First-principles data

Compound  Space group  Method  Unit cell volume (hexagonal axes, 30 atoms) [Å³]  Volume per atom [Å³]
RhHf3S6  R-3  r²SCAN  588.6  19.62